Formula; Symmetry; Theory; Result
tetragonal Sc₄CoIn₃; No. 123; r²SCAN; enthalpy of formation -0.51 eV/atom
tetragonal HfTi₂Li₃; No. 123; PET-OMat-S (machine-learned potential); mean atomic volume 16.8 Å³/atom
tetragonal ordered Rb₀.₅K₁.₅S; No. 115; GGA-PBEsol; K_0 19 GPa
orthorhombic WNi₂Pt; No. 62; r²SCAN; "ε_1 at 633 nm 14; imaginary part of the dielectric function at 633 nm 40"